With r2SCAN, we obtain for BaCaMg2Au4 [R-3m] a worst-axis ρ_0λ of 36.0 ×10⁻¹⁶ Ω m².
Calculations on Sr4Ir6O19 [I23] with r2SCAN yield a log-log slope of magnetic moment versus volume of -2.76 and a bulk modulus −V(∂P/∂V) of 113 GPa.
With PBEsol, we obtain for NbTiC2 [Pmmn] a heat of formation of -0.81 eV atom⁻¹.
Calculations on Sc2Mn4Al3C3 [C2/c] with r2SCAN yield an avg. Bader vol. (Sc) of 10.3 Å³, an avg. Bader vol. (Mn) of 11.7 Å³, an avg. Bader vol. (Al) of 16.6 Å³ and an avg. Bader vol. (C) of 11.0 Å³.
With r²SCAN+rVV10, we obtain for La3MgN [Cmmm] an elastic tensor component C44 of 33.2 GPa, an elastic tensor component C55 of 31.8 GPa and an elastic tensor component C66 of 20.1 GPa.
Calculations on Yb3TaO6 [C2/m] with HSE06 yield a magnitude of the largest Yb magnetic moment within atomic spheres of 0.97 μB.
With r2SCAN, we obtain for ScCoAl3 [Pnma] a mean atomic volume of 16.1 Å³ per atom.
With r²SCAN+U, we obtain for KAgPuCl5 [C2/c] a formation energy relative to the convex hull of 53 meV per atom and a theoretical density of 3.73 g/cc.